First-principles data

Compound; Symmetry; System; Theory; Remark; Result; experiment
Y₃Co₂Si₃; C2/m; -; MACE-MPA-0 (machine-learned potential); -; formation energy -0.61 eV/atom; -
TlNO₂ (101̄0); P3₁21; 6.4 Å slab; r2SCAN+rVV10; -; surface electron affinity 3.22 eV; -
Sc₇Ir₂Se₂; Imm2; -; DFT-r2SCAN; -; "R(450 nm) 34 %; R(550 nm) 38 %; R(633 nm) 45 %; R(650 nm) 46 %"; -
AgGaAl₄S₈; P4̄2m; negative charge carriers (e⁻); r2SCAN + spin-orbit coupling; -; (S²σ/τ)_max at room temperature subject to abs(S) ≥ 100 μV/K 3.5 ×10¹⁰ W/(m K² s); -
GaAl5As3Sb3; Pmm2; Se substituting for Sb (site 1 of 3), 1 in 6; DFT-r2SCAN; -; substitution energy E_sub -0.05 eV; -
LiHg₂BSe₄; I4̄; biaxially strained by +3% in the (001) plane, cell otherwise fixed; PBE0; -; lowest optical-branch frequency at the BZ center (negative for an imaginary mode) 32.08 cm^-1; -
Y₃Au₄Al₂; C2/m; -; DFT-r2SCAN; metallic, and in good metals electrons carry most of the heat; "B/G 2.47; compressional wave velocity 3.98 km/s; transverse sound velocity 2.04 km/s; mean sound velocity v_m 2.29 km/s; characteristic Debye temperature Θ 246 K; minimum lattice contribution to the thermal conductivity 0.59 W/(m K)"; -
Zr₄As₃P; P3̄m1; -; DFT-r2SCAN; -; "imaginary part of the interband dielectric function at 3 eV 13; imaginary part of the interband dielectric function at 5 eV 9.3"; -
CrSe2; P63/mmc; -; r2SCAN+rVV10; -; "DOS effective mass m_d* of the conduction band 3.0 mₑ; effective density of states for electrons at room temperature 1.3e+20 cm⁻³; CB1–CB2 separation within the CBM spin channel 0.00 eV; hole mass 1.1 mₑ; hole DOS effective mass 2.8 mₑ; VB effective density of states at room temperature 1.2e+20 cm⁻³"; -
TiNbTe₄; P2/m; -; r2SCAN+rVV10; -; formation energy -0.65 eV/atom; -
TiCoNi₂Al₂ (010); Cmmm; 18.6 Å slab; vdW-DF2; -; workfunction 4.66 eV; -
Y2NiRh4B4; Fmmm; -; DFT-r2SCAN; -; "Y 4d PDOS at E_F (states/eV/Y atom) 0.69; Ni 3d PDOS at E_F (states/eV/Ni atom) 0.51; Rh 4d PDOS at E_F (states/eV/Rh atom) 0.25; B 2p PDOS at E_F (states/eV/B atom) 0.17"; -
half-Heusler NbRhSn; -; negative charge carriers (e⁻); HSE06 + spin-orbit coupling; -; (S²σ/τ)_max at T = 600 K subject to abs(S) ≥ 100 μV/K 21 ×10¹⁰ W/(m K² s); -
V₂IBr₅; P1; -; r2SCAN+U+rVV10; -; "average Bader volume per V atom 10.3 Å3; average Bader volume per I atom 42.7 Å3; average Bader volume per Br atom 35.0 Å3"; -
Al₄AsSb₃; I4̄2m; -; EV93; -; orientationally averaged effective hole mass (harmonic average) 0.218 mₑ; -
Ge₃(PO₄)F₃; P1; -; DFT-r2SCAN; -; theoretical smallest valence-to-conduction band separation at the same k-point 4.84 eV; -
Rb₂AmTe₃O₁₂; R3̄m; -; DFT-r2SCAN; -; absolute value of the spin moment μ_S at the Am site (SOC included) 4.38 μ_B; -
monoclinic AlNbO4; C2/m; (001) surface, ending in 2 O over Al; DFT-r2SCAN; -; "energy of occupied surface states above the valence band maximum 0.41 eV; direction-averaged surface stress (tensile positive) 4.6 N/m"; -
Zr₄NiZn₃ (110); P4/mmm; 4.6 Å slab; DFT-r2SCAN; -; surface energy γ 1.72 J/m2; -
RhSbS; Pca2₁; evaluated at temperature T = 300 K; DFT-r2SCAN; -; "cutoff frequency for 50% of the phonon heat transport in 100 nm grains 86 cm^-1; cutoff frequency for 90% of the phonon heat transport in 100 nm grains 147 cm^-1"; -
ZnO; -; +1% axial strain in the [11̄00] direction; PET-OMAD-S+D3(BJ) (machine-learned potential); -; lowest optical-branch frequency at the BZ center (negative for an imaginary mode) 82.16 cm^-1; -
half-Heusler HfCoSb; -; nitrogen incorporated on the antimony sublattice (NSb), defect formation energy minimized over growth conditions; r2SCAN with HSE06 band edges; further charges may be stable; "formation energy (charge +4, Fermi level at VBM) 6.21 eV; formation energy (charge +2, Fermi level at VBM) 5.97 eV; formation energy (charge +1, Fermi level at VBM) 6.29 eV; formation energy (charge 0, Fermi level at VBM) 6.65 eV; formation energy (charge -1, Fermi level at VBM) 6.88 eV; formation energy (charge -2, Fermi level at VBM) 7.73 eV"; -
monoclinic ZrO₂; -; silver incorporated on the zirconium sublattice (AgZr), defect formation energy minimized over growth conditions; r2SCAN with HSE06 band edges; -; formation energy for E_F in the middle of the band gap 2.40 eV; -
ErCu2Ge2; I4/mmm; -; DFT-r2SCAN; -; "plasma energy ħω_p 4.72 eV; RMS Fermi velocity 8.35 ×10⁵ m/s; ρ_0λ product 19.2 ×10⁻¹⁶ Ω m²; ω_p,min 4.25 eV; largest intraband plasma frequency 4.94 eV; ρ × λ (best axis) 18.9 ×10⁻¹⁶ Ω m²"; -
K₄Se₃S; P3m1; -; r2SCAN+D3(BJ); -; total (electronic + ionic) dielectric constant 6.2; -
La₂CoCuAg; P2₁/m; -; DFT-r2SCAN; -; "stiffness coefficient c44 20.9 GPa; stiffness coefficient c55 19.2 GPa; stiffness coefficient c66 26.0 GPa; stiffness coefficient c15 1.7 GPa; stiffness coefficient c25 8.3 GPa; stiffness coefficient c35 4.4 GPa"; -
CoAlO3; R3c; temperature: 300; r2SCAN+U; -; "r2SCAN+U Boltzmann-transport lattice thermal conductivity κ_l along the highest-κ direction at room temperature 68.25 W/(m K); directionally averaged isotopically pure lattice thermal conductivity κ_lat at room temperature from the Boltzmann transport equation with r²SCAN+U 60.71 W/(m K); four-phonon scattering fraction for heat-carrying modes at room temperature from the Boltzmann transport equation with r2SCAN+U 1.7 %; MFP above which phonons contribute half of κ_L at room temperature from the Boltzmann transport equation with r²SCAN+U 109.0 nm; BTE-calculated LTC along the a axis at room temperature using r2SCAN+U 56.84 W/(m K); b-axis κ_L at room temperature from the phonon BTE with r2SCAN+U 56.84 W/(m K)"; -
Ba₃NpO₆; C2/m; -; DFT-r2SCAN; -; formation energy -3.19 eV/atom; Ba3NpO6 (phase not stated): formation enthalpy = -3085.6 kJ/mol (single crystal, 298 K)
Al₂(SO₄)(OH)₃Cl·6H₂O (111̄); C2/c; terminated by O (out of OH₂) over H, 2 H (out of OH₂) and H; r2SCAN+rVV10; -; "energy of occupied surface states above the valence band maximum 0.87 eV; direction-averaged surface stress (tensile positive) 0.8 N/m"; -
ThCdNAs; R3̄m; neutral arsenic-site vacancy (VAs), 32-site supercell; DFT-HSE06; -; theoretical HOMO-LUMO gap 0.000 eV; -
Pu₂Cl₃F₂; C2/m; -; DFT-r2SCAN; -; hole effective mass at 24° from [101] 14 mₑ; -
CsSr₂PuO₅; Immm; -; DFT-HSE06; -; theoretical energy gap 2.89 eV; -